Calculated properties

BaZrN2 in R-3m; r2SCAN+rVV10; D$_{calc}$ 6.75 g cm⁻³; signed distance to the hull of all other phases (positive above) 165 meV/atom; cohesive energy per atom 5.88 eV/atom